BLYP run on tetragonal Mo6SiSn (No. 123) (remark: doubtful: it includes the strain energy of another functional's geometry) finished: formation energy = 0.3 eV per atom
HSE06 run on V3O4 (I41md) finished: formation energy = -2.6 eV per atom
r2SCAN run on orthorhombic Ag3La2Y3 (No. 71) finished: bare plasma frequency ωpl = 3.27 eV, rms band velocity at the Fermi level = 3.07 ×10⁵ m/s, figure of merit ρ0λ = 15.1 ×10⁻¹⁶ Ω m², minimum plasma energy ħω_p = 2.70 eV, largest intraband plasma frequency = 3.65 eV, ρλ along the most favorable axis = 13.0 ×10⁻¹⁶ Ω m²
r²SCAN + SOC run on trigonal Nb4O15Sr5 (No. 164), free holes finished: thermopower at 600 K for a doping level of 1e+18 cm⁻³ = 789 uV/K, thermopower at 600 K for a doping level of 1e+19 cm⁻³ = 591 uV/K, thermopower at 600 K for a doping level of 1e+20 cm⁻³ = 395 uV/K, thermopower at 600 K for a doping level of 1e+21 cm⁻³ = 208 uV/K
r2SCAN run on orthorhombic Au3Ba2Pd (No. 25) finished: average Ba Bader charge = 1.37 e, average Pd Bader charge = -0.61 e, average Au Bader charge = -0.71 e
r²SCAN+rVV10 run on rhombohedral Gd2(C3H2O6)3·6H2O (No. 155), (0001) facet, outermost layer 3 H, subsurface 3 H and 3 O, from the bulk band edges finished: surface IP = 6.6 eV
r2SCAN run on 3C-GaP, Ga 2p core electrons, reference: gallium, in space group 64 finished: core-level binding energy referenced to the VBM = 1116.47 eV, core-level binding energy shift = 0.07 eV, initial-state component of the XPS chemical shift = -0.59 eV, core-hole screening contribution to the binding energy shift = 0.65 eV
r2SCAN run on tetragonal AlGeO6Sb (No. 102) finished: volume per atom = 10 Å3/atom
r2SCAN run on tetragonal O4RhSb (No. 109) finished: convex hull distance ΔE_hull = 0.0 meV per atom, E_coh = 4.53 eV per atom, calculated density = 7.15 g/cm³, SOC-corrected formation energy = -1.300 eV per atom
r2SCAN run on orthorhombic Cl3CuLi2 (No. 44) finished: splitting of the top two valence bands = 0.13 eV
r²SCAN+rVV10 run on non-crystalline C0.75H0.15Si0.1 (density 2.399 g/cm³) (remark: a learned potential made the glass) finished: P = 3.2 GPa
HSE06 run on orthorhombic Ga2O9Y4 (No. 60) finished: calculated min. direct gap = 5.22 eV, calculated Eg (with SOC) = 5.22 eV
r2SCAN run on orthorhombic RhSr (No. 63) finished: average interband ε₂ between 800 and 2500 nm = 12
PBEsol run on monoclinic BeHf4O32Sr23 (No. 8), (001) facet finished: surface energy σ = 0.7 J m-2
r²SCAN+D4 run on tetragonal CsCuI2 (No. 129) finished: minimum optical phonon frequency ω_min at the Γ point (imaginary modes negative) = -47.06 cm⁻¹
r2SCAN run on monoclinic O6PdRb2Tl2 (No. 12) finished: hole effective mass along the b axis = 1.7 m_e, hole eff. mass (16° from a) = 2.1 m_e, effective hole mass along a direction tilted 16° from the normal to the a–b plane = 5.6 m_e